With r²SCAN+rVV10 with HSE06 band edges, we obtain for P-3m1 BaMg2P2(10-11) on P-3m1 MgAl2C2(10-11) a valence offset (film less substrate) of -0.307 eV and a conduction offset (film less substrate) of -1.08 eV. With r2SCAN meta-GGA, we obtain for Ti2Nb3Si4 [P21/c] a shear modulus of 106 GPa, a Young's modulus of 264 GPa, a Poisson ratio of 0.25, a density of 5.71 g/cm³, a hydrostatic bulk modulus of 174 GPa and a universal anisotropy index of 0.08.